| Formula | Space group | Functional | Remark | Result | observed |
|---|---|---|---|---|---|
| Sr(PF6)F | P-1 | HSE06 | - | calculated least direct gap 9.16 eV | - |
| CuHgSCl | #51 | HSE06+D3 | - | calculated least direct gap 2.30 eV; density 6.27 g/cm³; energy above competing phases 6 meV/atom | CuHgSCl (orthorhombic): density 6.16 g/cm³ (295 K, from X-ray cell) |
| Ca7SiSb2O2 | #139 | HSE06 | - | calculated least direct gap 0.99 eV | - |
| Cs19K5Sn24 | #216 | HSE06 | - | calculated least direct gap 1.03 eV | - |
| Cs3NiH4F | #123 | HSE06 | - | calculated least direct gap 2.17 eV | - |
| LaAsTe | #62 | HSE06 | - | calculated least direct gap 0.46 eV; calculated band gap with spin-orbit coupling 0.38 eV | - |
| zinc phosphorus trisulfide (Zn2P2S6) | #12 | HSE06+D3 | - | calculated least direct gap 3.51 eV; density 3.38 g/cm³; energy above competing phases -20 meV/atom | density 3.24 g/cm³ (monoclinic, calculated from lattice parameters, X-ray) |
| Rb2CdGeSe4 | I-42m | HSE06 | - | calculated least direct gap 3.02 eV | - |
| Na2SrTa2O7 | #107 | r2SCAN | - | calculated least direct gap 3.00 eV | - |
| TmLuS3 | #146 | HSE06 | 4f levels left out | calculated least direct gap 3.55 eV | - |
| ordered ZrBr0.5Cl1.5 | #187 | HSEsol | - | calculated least direct gap 1.99 eV; density 4.42 g/cm³; energy above competing phases 7 meV/atom | - |
| LiCrPO4 | #62 | HSE06 | - | calculated least direct gap 3.77 eV; density 3.42 g/cm³ | - |
| K3AgCl4 | #160 | HSE06 | - | calculated least direct gap 4.59 eV | - |
| TlInF4 | Cmcm | HSE06 | - | calculated least direct gap 4.85 eV; density 5.77 g/cm³; energy above competing phases 11 meV/atom | - |
| half-Heusler ZrCoAs | - | HSE06 | - | calculated least direct gap 2.64 eV | - |
| YAlH6 | #166 | HSE06 | - | calculated least direct gap 3.76 eV | - |